Simulation summary

At the hybrid DFT (HSE06) level, Sr₄BN₃F₂ in R3̄m, No. 166 shows a calculated least direct gap of 2.86 eV.
According to PET-OMat-S (machine-learned potential), hcp Cd (+1.5% [0001]/[112̄0] shear strain) has an energy relative to the unstrained cell of 0.128 meV/atom and a shear stress of 0.118 GPa.